Computed values

Compound  Symmetry  Theory  Result
monoclinic Al4GaP3As2  #8  MACE-MPA-0 (machine-learned potential)  unit cell volume 435.7 Å³; number of formula units Z 2
tetragonal Au2AgIn  #119  SevenNet-0 (machine-learned potential)  unit cell volume (8 atoms) 152.0 Å³
tetragonal Zr2InAl  #123  r²SCAN  unit cell volume 82.29 Å³; number of formula units Z 1
AlAsO4  I-4  r²SCAN  unit cell volume 195.2 Å³; number of atoms in the cell 12; volume per atom 16.27 Å³